Calculated properties

r²SCAN run on CmIrO4 (space group P21/c) finished: enthalpy of formation = -1.97 eV atom⁻¹
r²SCAN run on Na₂CdInO₄ (space group P2/m, No. 10) finished: enthalpy of formation = -1.50 eV atom⁻¹